Sr2AuZn4Si3 (P-4m2) by r2SCAN meta-GGA => V$_{zz}$ at the Sr nucleus -2.44 ×10²¹ V/m², electric field gradient asymmetry η at the strontium nucleus 0.70, absolute value of eQV_zz/h at the strontium nucleus 18.0 MHz, Sr NQR frequency ν$_{NQR}$ (highest line) 2.87 MHz